DFT (r2SCAN) gives A15 V$_{3}$Pt (Pm$\bar{3}$n) a mean phonon frequency (V) of 220 cm-1 and a mean phonon frequency (Pt) of 124 cm-1.
DFT (r2SCAN) predicts that hexagonal calcium iron nitride (Ca$_{6}$FeN$_{5}$) (P6$_{3}$/mcm) has a mean phonon frequency (Ca) of 211 cm-1, a mean phonon frequency (Fe) of 274 cm-1 and a mean phonon frequency (N) of 382 cm-1.
r²SCAN+rVV10 gives triclinic Ba(OH)I·4H$_{2}$O (P$\bar{1}$) a mean phonon frequency (Ba) of 92 cm-1, a mean phonon frequency (O) of 365 cm-1, a mean phonon frequency (H) of 1637 cm-1 and a mean phonon frequency (I) of 56 cm-1.
DFT (r2SCAN) gives skutterudite CeP12Ru4 a mean phonon frequency (Ce) of 87 cm-1, a mean phonon frequency (Ru) of 222 cm-1 and a mean phonon frequency (P) of 332 cm-1.
DFT (r2SCAN) gives InN (F-43m) a mean phonon frequency (In) of 157 cm-1 and a mean phonon frequency (N) of 509 cm-1.
DFT (r2SCAN) predicts that tetragonal barium strontium magnesium silicide (BaSrMg$_{2}$Si$_{2}$) (P4mm) has a mean phonon frequency of 173 cm-1, a Debye temperature of the mean phonon frequency of 332 K, a widest phonon gap of 18 cm-1, a zero point energy of 32.2 meV/atom and an isochoric specific heat at 298 K of 0.424 J/(g K).
DFT (r2SCAN) gives orthorhombic thallium strontium oxide (Tl$_{2}$SrO$_{4}$) (Pnma) a mean phonon frequency (Tl) of 111 cm-1, a mean phonon frequency (Sr) of 139 cm-1 and a mean phonon frequency (O) of 337 cm-1.
DFT (r2SCAN) gives monoclinic sodium neodymium ruthenium oxide (NaNd$_{2}$RuO$_{6}$) (P2$_{1}$/c) a mean phonon frequency (Na) of 264 cm-1, a mean phonon frequency (Nd) of 130 cm-1, a mean phonon frequency (Ru) of 265 cm-1 and a mean phonon frequency (O) of 410 cm-1.
r²SCAN+rVV10 gives monoclinic Si(SO$_{4}$)$_{2}$ (C2/m) a mean phonon frequency (Si) of 481 cm-1, a mean phonon frequency (S) of 677 cm-1 and a mean phonon frequency (O) of 550 cm-1.
r²SCAN+U gives Ba2MnIrO6 (Fm-3m) a mean phonon frequency of 265 cm-1, a Debye temperature of the mean phonon frequency of 508 K, a widest phonon gap of 111 cm-1, a zero point energy of 49.2 meV/atom and an isochoric specific heat at 298 K of 0.342 J/(g K).
r²SCAN+rVV10 gives tetragonal cesium magnesium antimonide (CsMgSb) (P4/nmm) a mean phonon frequency (Cs) of 58 cm-1, a mean phonon frequency (Mg) of 204 cm-1 and a mean phonon frequency (Sb) of 96 cm-1.
DFT (r2SCAN) gives tetragonal magnesium ruthenium oxide (MgRu$_{2}$O$_{6}$) (P4$_{2}$/mnm) a mean phonon frequency of 400 cm-1, a Debye temperature of the mean phonon frequency of 768 K, a widest phonon gap of 0 cm-1, a zero point energy of 74.5 meV/atom and an isochoric specific heat at 298 K of 0.506 J/(g K).